Pd3Ge (Pnma) was studied in DFT (r2SCAN), where its maximum ρλ over the transport axes equals 40.5 ×10⁻¹⁶ Ω m².
Within DFT (r2SCAN), ScHf3Zr3N8 (R-3m) is found to have a maximum ρλ over the transport axes of 17.2 ×10⁻¹⁶ Ω m².
Within DFT (r2SCAN), tetragonal BaNiRhGe2 (I-4m2) is found to have a maximum ρλ over the transport axes of 45.5 ×10⁻¹⁶ Ω m² and a degree of transport spin polarisation of 14 %.
Within DFT (r2SCAN), tetragonal MgZr5In4 (P4/mmm) is found to have a maximum ρλ over the transport axes of 38.0 ×10⁻¹⁶ Ω m² and a degree of transport spin polarisation of 4 %.
Within DFT (r2SCAN), monoclinic ordered Ag2Ga2.5Al0.5 (P2/m) is found to have a maximum ρλ over the transport axes of 18.2 ×10⁻¹⁶ Ω m².
Within DFT (r2SCAN), tetragonal Y2HfP3 (I4/mmm) is found to have a maximum ρλ over the transport axes of 21.4 ×10⁻¹⁶ Ω m².
Within DFT (r2SCAN), trigonal Nb3MoGa2C2 (P3m1) is found to have a maximum ρλ over the transport axes of 55.4 ×10⁻¹⁶ Ω m².
Within DFT (r2SCAN), tetragonal Zr10RhSnSb4 (I422) is found to have a maximum ρλ over the transport axes of 44.4 ×10⁻¹⁶ Ω m².
Within DFT (r2SCAN), monoclinic NiGeSe (P21/c) is found to have a maximum ρλ over the transport axes of 82.9 ×10⁻¹⁶ Ω m².
Within r2SCAN+rVV10, monoclinic KCuMnTe3 (P21/m) is found to have a maximum ρλ over the transport axes of 174 ×10⁻¹⁶ Ω m² and a degree of transport spin polarisation of 47 %.
monoclinic Sr3ScZr2As6 (C2/m) was studied in r2SCAN+rVV10, where its maximum ρλ over the transport axes equals 68.3 ×10⁻¹⁶ Ω m².
tetragonal TiCuAg (P4/nmm) was studied in DFT (r2SCAN), where its maximum ρλ over the transport axes equals 29.8 ×10⁻¹⁶ Ω m².
hexagonal Hf5Ir3 (P63/mcm) was studied in DFT (r2SCAN), where its maximum ρλ over the transport axes equals 29.4 ×10⁻¹⁶ Ω m².
Within DFT (r2SCAN), orthorhombic Y3Ir2Si2 (Cmcm) is found to have a maximum ρλ over the transport axes of 60.7 ×10⁻¹⁶ Ω m².
tetragonal GdLuHg2 (P4/mmm) was studied in DFT (r2SCAN), where its maximum ρλ over the transport axes equals 34.9 ×10⁻¹⁶ Ω m².
Au5As3 (Amm2) was studied in DFT (r2SCAN), where its maximum ρλ over the transport axes equals 27.8 ×10⁻¹⁶ Ω m².
Within DFT (r2SCAN), tetragonal Mg3Au2Ge (P4/mmm) is found to have a maximum ρλ over the transport axes of 10.4 ×10⁻¹⁶ Ω m².
Within DFT (r2SCAN), tetragonal Zr2MnGa2 (P4/mbm) is found to have a maximum ρλ over the transport axes of 29.2 ×10⁻¹⁶ Ω m².
Within DFT (r2SCAN), La3Ni8Rh (R-3m) is found to have a maximum ρλ over the transport axes of 28.7 ×10⁻¹⁶ Ω m² and a degree of transport spin polarisation of -3 %.
orthorhombic Zr3Zn3Al (Imm2) was studied in DFT (r2SCAN), where its maximum ρλ over the transport axes equals 49.9 ×10⁻¹⁶ Ω m² and its degree of transport spin polarisation equals 33 %.
tetragonal Zr4CoAg (P4/mmm) was studied in DFT (r2SCAN), where its maximum ρλ over the transport axes equals 65.3 ×10⁻¹⁶ Ω m².
Within DFT (r2SCAN), tetragonal Zr2AuIn (I4/mmm) is found to have a maximum ρλ over the transport axes of 24.5 ×10⁻¹⁶ Ω m².
hexagonal Ba5Al5Ge (P-6m2) was studied in DFT (r2SCAN), where its maximum ρλ over the transport axes equals 62.5 ×10⁻¹⁶ Ω m².
Within DFT (r2SCAN), orthorhombic ordered ScGa1.5Al0.5 (Fmmm) is found to have a maximum ρλ over the transport axes of 20.8 ×10⁻¹⁶ Ω m².